Simulation summary

formula & space group & case & theory & result \\
\hline
LiSrN & P42/mmc & calculated at 600 K & r2SCAN & median mean free path of heat-carrying phonons 14 nm; thermal-conductivity-weighted median phonon group velocity 2.8 km/s; median lifetime of the phonons responsible for heat conduction 5.6 ps \\
Pd3V2O10 & P42/mnm & - & r²SCAN+rVV10 & heat of formation -1.40 eV per atom \\
La2Cu3Zn & Fmmm & - & r2SCAN & hyperbolic spectral bandwidth Δ(ħω) 0.00 eV; average interband contribution to Im(ε) in the 800–2500 nm range 48 \\
K3TaNb2B6O18 & Pmn21 & - & r2SCAN & crystallographic density Dx 3.43 g/cm³; decomposition energy (negative if stable) 11 meV atom⁻¹; atomisation energy per atom 6.44 eV per atom \\